DFT results

r2SCAN+U+rVV10 run on CdCl₉Cs₃Mn₂ (P-3m1) finished: magnetic moment = 0.00 μB/formula unit